DFT results

WIr₃/BP(001) Schottky contact
functional: r2SCAN with HSE06 band edges
remark: this method failed its lab check
barrier height Φ_Bn: 1.18 eV
barrier height Φ_Bp: 0.77 eV

Fm-3m Al(100) on P4/mmm K2PdCl4(111)
functional: r2SCAN+rVV10
remark: this method failed a lab check: work of separation
ideal work of separation (W_sep): 1.00 J/m²

Zn₆ZrSc (space group Amm2)
functional: r2SCAN
shear modulus of elasticity: 28.9 GPa
modulus of elasticity: 79.2 GPa
Poisson ratio: 0.37
theoretical density: 6.84 g/cm^3
hydrostatic bulk modulus: 100 GPa
universal anisotropy index (5G_V/G_R + K_V/K_R − 6): 3.5

Zn₄NaAs₃ (space group R3̄m)
functional: r2SCAN + spin-orbit coupling
remark: The undoped crystal's own electrons and holes change the coefficient by 10 μV/K or more up to 10¹⁹ per cm³ at 600 K and up to 10²⁰ at 900 K, and the second set's often at heavier doping and lower temperature too. Those values, of which some even have their sign reversed, hang on the gap, and on giving electrons and holes the same relaxation time. r2SCAN usually makes a gap too narrow. HSE06 gives these bands a gap of 0.66 eV
undoped Seebeck coefficient at 300 K: -176 uV/K
undoped Seebeck coefficient at 600 K: -199 uV/K
undoped Seebeck coefficient at 900 K: -179 uV/K

CdGe₂VO₆ (space group R3)
functional: r2SCAN+U
theoretical density: 6.26 g/cm^3
formation energy with respect to competing phases: 71 meV atom⁻¹

Zr2Ni9Zn (space group P4/mmm)
functional: r2SCAN
450 nm reflectance: 62 %
550 nm reflectance: 61 %
633 nm reflectance: 66 %
650 nm reflectance: 66 %

InN₂H₅F₂ (space group P2₁/c)
functional: r2SCAN+rVV10
principal component of the electric field gradient at the indium site: -6.34 ×10²¹ V/m²
EFG asymmetry (In): 0.95
In quadrupolar coupling magnitude: 118 MHz
highest In NQR frequency: 18.2 MHz

YB₂/InAlAs₂(001) Schottky contact
functional: r2SCAN with HSE06 band edges
remark: this method failed its lab check
barrier height Φ_Bn: 0.33 eV
barrier height Φ_Bp: 1.03 eV

RhRb₄O₄ (space group I4/m)
functional: r2SCAN shifted to the HSE06 gap
static refractive index n(0): 1.94
high-frequency dielectric constant ε_∞: 3.76
refractive index at 589 nm: 2.06
birefringence in the long-wavelength limit: 0.332
double refraction for 589 nm light: 0.434
direct absorption onset at α = 1 μm⁻¹: 2.70 eV

Ga₃Hf₂Sc (space group Amm2)
functional: r2SCAN with spin-orbit coupling
r2SCAN average energy separation of spin-split bands at the Fermi level: 36 meV

Ga₅Pt₃La₂ (space group Ibam)
functional: r2SCAN
mean Bader charge on lanthanum atoms: 1.60 e
mean Bader charge on platinum atoms: -1.34 e
mean Bader charge on gallium atoms: 0.17 e

(001)-oriented CuSrBaO₃ surface (space group C2/m), outermost layer Ba, subsurface O, from the bulk band edges
functional: r2SCAN
remark: The ionisation energy lies outside the usual range, so it may be wrong
surface ionisation energy: 1.58 eV

In₂ZnGeN₄ (space group I4̄2m), hole transport
functional: HSE06 + spin-orbit coupling
thermopower at 300 K for a doping level of 1e+18 cm⁻³: 586 uV/K
thermopower at 300 K for a doping level of 1e+19 cm⁻³: 390 uV/K
thermopower at 300 K for a doping level of 1e+20 cm⁻³: 212 uV/K
thermopower at 300 K for a doping level of 1e+21 cm⁻³: 95 uV/K

Cu₃Te₂O₆I₂ (space group C2/m)
functional: r2SCAN+rVV10 shifted to the HSE06 gap
static refractive index n(0): 2.24
high-frequency dielectric constant ε_∞: 5.03
refractive index at 589 nm: 2.41
birefringence in the long-wavelength limit: 0.499
double refraction for 589 nm light: 0.664
direct absorption onset at α = 1 μm⁻¹: 2.82 eV

SnSiC₂ (space group Pmm2)
functional: r2SCAN+rVV10
E_form: 0.75 eV/atom

NiFeMo₂ (space group P4/mmm)
functional: r2SCAN
plasma energy: 6.01 eV
rms Fermi velocity ⟨v_F²⟩^(1/2): 5.13 ×10⁵ m/s
bulk resistivity × electron mean free path: 7.73 ×10⁻¹⁶ Ω m²
smallest principal plasma frequency: 5.54 eV
ħω_p (max): 6.24 eV
product of resistivity and electron mean free path along the most favourable axis: 7.34 ×10⁻¹⁶ Ω m²